Simulation summary

r2SCAN predicts that Mg2Pt3Al (space group Cmmm) has a unit cell volume of 361.7 Å³ and a number of atoms in the cell of 24.

r2SCAN predicts that Hf4TeS (space group Amm2) has a unit cell volume of 1032 Å³ and a number of formula units Z of 8.

EAM (force field) predicts that PdPtAg2 (space group F222) has a unit cell volume (Z = 4) of 246.2 Å³ and a volume per atom of 15.39 Å³.

PBEsol gives K2PbHfSe4 (space group P2/m) a unit cell volume of 224.5 Å³ and a number of atoms in the cell of 8.

PBEsol predicts that V7Ag (space group I4/mmm) has a unit cell volume of 214.2 Å³, a number of atoms in the cell of 16 and a volume per atom of 13.39 Å³.

PBEsol predicts that ScMoB3 (space group Cmcm) has a unit cell volume of 195.2 Å³, a number of atoms in the cell of 20 and a volume per atom of 9.760 Å³.

PBEsol gives SrGa2ZrO6 (space group R32) a unit cell volume (hexagonal axes) of 332.4 Å³ and a number of formula units Z of 3.

r2SCAN+rVV10 predicts that PdSn3O8 (space group Cmmm) has a unit cell volume (24 atoms) of 279.6 Å³ and a volume per atom of 11.65 Å³.

PBEsol gives TiV3C2N2 (space group I4/mmm) a unit cell volume of 140.8 Å³ and a number of formula units Z of 2.

LDA gives Ge2SeTe (space group R3m) a unit cell volume (hexagonal axes, 12 atoms) of 301.0 Å³.

r2SCAN+rVV10 predicts that BaSnSb2 (space group I4/mcm) has a unit cell volume of 535.2 Å³ and a number of formula units Z of 4.

LDA predicts that SnGe3 (space group P3m1) has a unit cell volume of 196.2 Å³, a number of formula units Z of 2 and a volume per atom of 24.53 Å³.

r2SCAN predicts that BaNi3Ge2 (space group P63/mmc) has a unit cell volume of 212.6 Å³ and a number of formula units Z of 2.

LDA gives C54 TiSi2 (space group Fddd) a unit cell volume (Z = 8) of 324.8 Å³.

r2SCAN predicts that Cr2OsO6 (space group P42/mnm) has a unit cell volume (Z = 2) of 181.3 Å³ and a volume per atom of 10.07 Å³.

MACE-MPA-0 (machine-learned potential) gives Ga4AlBAs6 (space group Cm) a unit cell volume (24 atoms) of 529.5 Å³ and a volume per atom of 22.06 Å³.

r2SCAN gives RbCo3O6 (space group C2/m) a unit cell volume (Z = 2) of 270.8 Å³.

r2SCAN predicts that La35ScMo6O72 (space group P1) has a unit cell volume (114 atoms) of 1814 Å³ and a volume per atom of 15.91 Å³.

AM05 gives chromium diarsenide (CrAs2) (space group P63/mmc) a unit cell volume (6 atoms) of 99.99 Å³.

PET-OMat-S (machine-learned potential) gives GdYSb2 (space group R-3m) a unit cell volume (hexagonal axes, Z = 3) of 364.7 Å³.

HSE06 predicts that Hf4MoWSi4 (space group P4/m) has a unit cell volume of 165.5 Å³ and a number of formula units Z of 1.

PBE predicts that zinc metastannate (ZnSnO3) (space group R3c) has a unit cell volume (hexagonal axes, 30 atoms) of 352.6 Å³.

LAK predicts that LTB (Li2B4O7) (space group I41cd) has a unit cell volume (104 atoms) of 938.1 Å³ and a volume per atom of 9.020 Å³.

MACE-MPA-0 (machine-learned potential) gives Ag2TaNbO6 (space group R3) a unit cell volume (hexagonal axes) of 380.4 Å³, a number of formula units Z of 3 and a volume per atom of 12.68 Å³.